First-principles data

monoclinic BaYBS$_4$ (space group No. 11) was studied in r2SCAN, where its E above hull equals 35 meV per atom, its atomisation energy per atom equals 5.24 eV per atom and its calculated density equals 3.90 g/cc.
Within r2SCAN, monoclinic Pb$_3$CuGe$_5$O$_{14}$ (space group No. 15) is found to have an E above hull of 4 meV per atom, an atomisation energy per atom of 4.72 eV per atom, a calculated density of 6.67 g/cc and a ΔE$_f$ with SOC of -1.568 eV per atom.
MnW2Cl10 (space group C2/c) was studied in r2SCAN+U+rVV10, where its E above hull equals 15 meV per atom and its calculated density equals 4.01 g/cc.
Within r2SCAN+U, ZnNiMnF6 (space group P-31c) is found to have an E above hull of 10 meV per atom and a calculated density of 4.57 g/cc.
Within r2SCAN+rVV10, orthorhombic Ba$_2$BiFeSe$_5$ (space group No. 62) is found to have an E above hull of 0.0 meV per atom, an atomisation energy per atom of 4.18 eV per atom, a calculated density of 5.83 g/cc and a ΔE$_f$ with SOC of -1.327 eV per atom.
NaTl2NbSe4 (space group I-4) was studied in r2SCAN+rVV10, where its E above hull equals 77 meV per atom, its atomisation energy per atom equals 3.69 eV per atom, its calculated density equals 5.53 g/cc and its ΔE$_f$ with SOC equals -0.724 eV per atom.
triclinic OsBr$_3$Cl$_2$ (space group No. 2) was studied in r2SCAN+rVV10, where its E above hull equals 3 meV per atom, its atomisation energy per atom equals 3.01 eV per atom, its calculated density equals 5.12 g/cc and its ΔE$_f$ with SOC equals -0.399 eV per atom.
tetragonal Ag$_5$(PO$_4$)Se (space group No. 129) was studied in r2SCAN, where its E above hull equals 0.0 meV per atom, its atomisation energy per atom equals 3.85 eV per atom and its calculated density equals 6.88 g/cc.
trigonal CeZnGeH (space group No. 156) was studied in r2SCAN, where its E above hull equals 0.0 meV per atom, its atomisation energy per atom equals 3.63 eV per atom and its calculated density equals 6.82 g/cc.
Within r2SCAN+rVV10, Rb2TeI2Br4 (space group I4/m) is found to have an E above hull of 4 meV per atom, an atomisation energy per atom of 2.53 eV per atom, a calculated density of 4.35 g/cc and a ΔE$_f$ with SOC of -1.073 eV per atom.
monoclinic C$_2$H$_4$BrN$_3$ (space group No. 14) was studied in r2SCAN+rVV10, where its E above hull equals 216 meV per atom, its atomisation energy per atom equals 4.22 eV per atom and its calculated density equals 2.15 g/cc.
orthorhombic Li$_6$Sr$_3$Nb$_2$O$_{11}$ (space group No. 51) was studied in r2SCAN, where its E above hull equals 0.0 meV per atom, its atomisation energy per atom equals 5.43 eV per atom and its calculated density equals 4.33 g/cc.